When ZrSc2CaO6 in R-3 is calculated with SevenNet-0 (machine-learned potential), the unit cell volume (hexagonal axes) is 432.4 Å³ and the number of atoms in the cell is 30.
We ran DFT (r2SCAN) on NiZnGa in P42/mmc and found that its unit cell volume is 88.42 Å³, its number of formula units Z is 2 and its volume per atom is 14.74 Å³.
When Al3BP3Sb in Amm2 is calculated with PET-MAD-S 1.6 (machine-learned potential), the unit cell volume is 320.6 Å³ and the number of atoms in the cell is 16.
When zinc-blende CdS is calculated with DFT (r2SCAN), the unit cell volume (Z = 4) is 204.1 Å³ and the volume per atom is 25.51 Å³.
We ran PET-OMAD-S (machine-learned potential) on BiPb in C2/m (remark: doubtful: it relaxed to a cell whose proportions differ from the given one's by over 8%) and found that its unit cell volume (16 atoms) is 527.0 Å³.
We ran DFT-PBEsol on TaNbV4N6 in Amm2 and found that its unit cell volume is 218.1 Å³ and its number of formula units Z is 2.
We ran DFT (LDA) on K2Se3 in Cmc2_1 and found that its unit cell volume (20 atoms) is 542.6 Å³ and its volume per atom is 27.13 Å³.
We ran hybrid DFT (HSE06) on NbTaHf2Ba3O12 in Cmmm and found that its unit cell volume is 1091 Å³ and its number of atoms in the cell is 76.
We ran DFT (r2SCAN) on NbSnBaN3 in Cc and found that its unit cell volume is 537.6 Å³ and its number of atoms in the cell is 24.
When GaFe4WV2 in Pmmm is calculated with PET-OMat-S (machine-learned potential), the unit cell volume is 98.87 Å³, the number of formula units Z is 1 and the volume per atom is 12.36 Å³.
When GaInCdO4 in Imma is calculated with DFT-PBE, the unit cell volume (28 atoms) is 369.5 Å³ and the volume per atom is 13.20 Å³.
We ran DFT (r2SCAN) on CoPS in Pca2_1 and found that its unit cell volume (Z = 4) is 157.8 Å³.
We ran DFT (r2SCAN) on TiScB4 in P6/mmm and found that its unit cell volume (6 atoms) is 55.44 Å³.
We ran DFT (r2SCAN) on Al7Cu5Th in Imm2 and found that its unit cell volume (Z = 2) is 391.3 Å³.
When MgLiP in R-3m is calculated with PET-OMAD-S+D3(BJ) (machine-learned potential), the unit cell volume (hexagonal axes, 18 atoms) is 307.2 Å³ and the volume per atom is 17.06 Å³.
We ran DFT-PBEsol on ErPd2In in Fm-3m and found that its unit cell volume (16 atoms) is 297.5 Å³.